1T-TiSe$_2$ (space group P$\bar{3}$m1), wavelength: 700, thickness: 10
functional: r2SCAN+D4
yellowness b*: 10
chroma C*: 18
share of sunlight that a flat surface absorbs: 58 %
transmittance of daylight through a film 10 nm thick: 55 %
width of the hyperbolic range of photon energy: 0.00 eV
contrast of the reflectance between polarisations at 700 nm: 32 points

MoRe3B4 (space group P3m1), wavelength: 633, thickness: 10
functional: r²SCAN
yellowness b*: 0.0
chroma C*: 2
share of sunlight that a flat surface absorbs: 44 %
transmittance of daylight through a film 10 nm thick: 18 %
width of the hyperbolic range of photon energy: 0.00 eV
contrast of the reflectance between polarisations at 633 nm: 9 points